Mn₂C₃O₉ (space group P1̄) / r2SCAN+U / unit cell volume 389.2 Å³ / number of formula units Z 2
TiCrPdO₆ (space group P4₂nm) / DFT (r2SCAN) / unit cell volume 182.7 Å³ / number of formula units Z 2 / volume per atom 10.15 Å³
Zn₂Mg₃O₅ (space group C2/m) / DFT (r2SCAN) / unit-cell volume 1688 Å³ / number of formula units Z 16
Ga6PAs4Sb (space group Pmm2) / PET-OMAD-S (machine-learned potential) / cell volume (Z = 1) 277.7 Å³
ScMnBi₂O₆ (space group C2/c) / r2SCAN+U / unit cell volume 523.2 Å³ / number of formula units Z 4
Pt₃Rh (space group I4/mmm) / DFT (r2SCAN) / volume of the conventional unit cell 120.7 Å³ / number of formula units Z 2
PtCoNi2Al4 (space group P4mm) / SevenNet-l3i5 (machine-learned potential) / volume of the unit cell 100.9 Å³ / number of formula units Z 1
Hf2S3Se (space group P3m1) / MACE-MPA-0+D3(BJ) (machine-learned potential) / unit cell volume 267.2 Å³ / number of atoms in the cell 12